Computed values

[MEAM (force field)] PdCo [Pmma, #51]: conventional cell volume (4 atoms) = 51.51 Å³
[r2SCAN+SOC] MoW3Ta2 [Amm2, #38]: cell volume V = 197.4 Å³, number of formula units Z = 2
[DFT-r2SCAN] V3Mg4NaO12 [I-42d, #122]: unit cell volume = 904.8 Å³, number of formula units Z = 4, volume per atom = 11.31 Å³
[EAM (force field)] Pt: conventional cell volume (4 atoms) = 60.24 Å³, volume per atom = 15.06 Å³
[DFT-HSE06] Cu3GeTe4 [I-42m, #121]: conventional cell volume = 422.8 Å³, number of formula units Z = 2
[DFT-r2SCAN] MoHfCSi [R3m, #160]: cell volume (hexagonal axes) = 170.7 Å³, number of formula units Z = 3, volume per atom = 14.22 Å³
[MACE-MPA-0 (machine-learned potential)] FeSi [Pm-3m]: unit cell volume = 20.33 Å³, number of atoms in the cell = 2
[DFT-PBEsol] Cs3As5O9 [P31m]: volume of the unit cell (17 atoms) = 377.0 Å³